[r²SCAN linear response, Monte Carlo] MnCoAl in I4mm, tetragonal, transition: Curie: Curie temperature from linear response = 1041 K
[r²SCAN linear response, Monte Carlo] Fe4Rh3Pd in Im-3m, transition: Curie: Curie temperature from linear response = 670 K